Calculated properties

tetragonal Ti2NbSn in P4_2/mmc, No. 131 by DFT (r2SCAN) -> formation enthalpy -0.29 eV atom⁻¹
tetragonal YPaN2Te in I4mm, No. 107 by DFT (r2SCAN) -> formation enthalpy -1.95 eV atom⁻¹
orthorhombic cobalt monoboride (CoB) in Pnma, No. 62 by DFT (r2SCAN) -> formation enthalpy -0.28 eV atom⁻¹
rhombohedral GdKO2 in R-3m, No. 166 by DFT (PBEsol) -> formation enthalpy -2.52 eV atom⁻¹
triclinic Mg4Sn3GeP8 in P1, No. 1 by AM05 (remark: doubtful: it includes the strain energy of another functional's geometry) -> formation enthalpy -0.27 eV atom⁻¹
tetragonal HfVGa in P4/nmm, No. 129 by DFT (r2SCAN) -> formation enthalpy -0.42 eV atom⁻¹
Ga0.867Au0.133Sb in F-43m, random alloy by r2SCAN+rVV10 -> formation enthalpy -0.13 eV atom⁻¹
LuFe2O4 in R-3m by HSE06+D3 (remark: D3 may have made this false) -> formation enthalpy -2.43 eV atom⁻¹